Calculated properties

| Formula | Symmetry | System | Functional | Result |
|---|---|---|---|---|
| BaNi2P2O8 | R-3, #148 | at a temperature of 600 K | r²SCAN+U | median speed (heat carriers along the best direction) 2.3 km/s; median lifetime (heat carriers along the best direction) 2.1 ps |
| VMg2LaN4 | Pmn2_1, #31 | at a temperature of 300 K | DFT-r2SCAN | median speed (heat carriers along the best direction) 2.6 km/s; median lifetime (heat carriers along the best direction) 23 ps |
| CrCuBaTe3 | P2_1/m, #11 | at a temperature of 600 K | r²SCAN+rVV10 | median speed (heat carriers along the worst direction) 1.1 km/s; median lifetime (heat carriers along the worst direction) 8.6 ps |